r²SCAN run on Ti₂Mn₃Si (P6₃/mmc) finished: ρ = 5.92 g/cm³, cohesion energy = 4.33 eV per atom, density of states at the Fermi level = 0.60 per eV per atom
PBEsol run on ordered TiCoSi₀.₅Ge₀.₅ (Pmc2₁), Pmc21 ordering, 25% unlike pairs finished: formation energy = -0.79 eV per atom
r²SCAN run on BaPtAuAl₅ (Imm2) finished: modulus of elasticity in shear = 54.9 GPa, elastic modulus (E) = 134 GPa, Poisson ratio (ν) = 0.22, ρ = 6.85 g/cm³, inverse volume compressibility = 79.9 GPa, universal elastic anisotropy index = 0.11
r²SCAN shifted to the HSE06 gap run on BiAsO₄ (Cmcm) finished: refractive index for 589 nm light polarised parallel to the a-axis = 2.08, n_b(589 nm) = 2.09, refractive index for 589 nm light polarised parallel to the c-axis = 2.03 [measured: BiAsO4 (tetrarooseveltite, scheelite type, I41/a): refractive index = 2.2 (at 589 nm, mean index)]
r²SCAN run on K2CrRh2S6 (C2/m) finished: atomic volume = 21.6 Å³ per atom
r²SCAN+rVV10 run on SrBi3 (Pm-3m) (remark: without LO-TO splitting) finished: ω_max(Γ) = 120 cm^-1
r²SCAN run on BaPtAs (P2₁3) finished: atomic volume = 25.8 Å³ per atom
r²SCAN run on MgZr₄S₈ (C2/m) finished: average Mg Bader charge = 1.71 e, average Zr Bader charge = 2.06 e, average S Bader charge = -1.25 e
Ziman's formula (on r²SCAN's electron-phonon coupling, with PBEsol's spin-orbit correction) run on Ta₃Al₂C (P4₁32) finished: d ln ρ_e-ph/dT at T = 300 K (r2SCAN, SOC-corrected where applicable) = 0.384 % per K
r²SCAN+U run on TiTaO₄ (I4₁md) finished: Pugh ratio (K/G) = 2.21, longitudinal acoustic velocity = 7.13 km/s, transverse elastic wave velocity v_t = 3.79 km/s, Debye velocity = 4.24 km/s, Debye temperature = 560 K, minimum lattice contribution to the thermal conductivity = 1.6 W/m-K
HSEsol run on Sr₂Pt₄NiSi₃ (P-4m2) finished: mean density of states in a window of roughly ±0.4 eV centred on E_F = 0.480 states/eV per atom
r²SCAN run on Pt₂CuSn (P4/mmm) finished: ε″ (interband, 3 eV) = 14, ε″ (interband, 5 eV) = 7.4